| Compound | Space group | Method | Result |
|---|---|---|---|
| TiTa₂W₈ | C2/m | HISS | cell volume V 352.8 Å³; number of formula units Z 2 |
| yttrium molybdate | P1̄ | r²SCAN | cell volume V (34 atoms) 458.7 Å³ |
| CsRbF₂ | P4/mmm | AM05 | volume of the unit cell 88.79 Å³; number of formula units Z 1; volume per atom 22.20 Å³ |
| Sr3LaSi8 | R32 | SevenNet-0 (machine-learned potential) | cell volume (hexagonal axes, 36 atoms) 836.7 Å³; volume per atom 23.24 Å³ |
| Nb₅TcNi₂B₆ | Amm2 | r²SCAN | volume of the conventional unit cell (28 atoms) 306.3 Å³; volume per atom 10.94 Å³ |
| Pb2TiNbO6 | Pmm2 | rev-vdW-DF2 | volume of the unit cell (10 atoms) 128.9 Å³; volume per atom 12.89 Å³ |
| MgCaGe₂P₄ | I4̄ | PET-OMat-S (machine-learned potential) | volume of the conventional unit cell (Z = 2) 371.4 Å³ |
| VNi₅ | F4̄3m | DFT-LDA | cell volume V 255.8 Å³; number of formula units Z 4 |
| AgZn2InSe4 | I-42m | PBEsol+D3(BJ) | unit cell volume (Z = 2) 393.5 Å³ |
| Cu2MgTiS4 | P-42m | r²SCAN | cell volume V 177.8 Å³; number of atoms in the cell 8; volume per atom 22.22 Å³ |
| sodium telluride | Fm3̄m | r²SCAN | volume of the conventional unit cell 385.7 Å³; number of atoms in the cell 12 |
| AgZnF₃ | Pm3̄m | r²SCAN | unit cell volume 63.26 Å³; number of formula units Z 1; volume per atom 12.65 Å³ |